In0.625Ga0.375As0.8125P0.1875/InxAl1−xAs (x = 0.3125) interface, (001) orientation, at the in-plane lattice constant of InP by HSE06 + SOC -> electron barrier from the first layer into the second 0.769 eV, hole barrier from the first layer into the second 0.215 eV, calculated first layer's gap 0.725 eV, calculated second layer's gap 1.71 eV